Computed values

Ca₂Pd₃Ga₄Al (space group P4̄m2, #115)
functional: r2SCAN meta-GGA
distance to the convex hull: 71 meV atom⁻¹
cohesion energy: 3.82 eV/atom
N(EF): 0.44 per eV per atom
bare linear specific-heat coefficient γb: 10.3 mJ/(mol K²)
D_calc: 6.20 g/cm3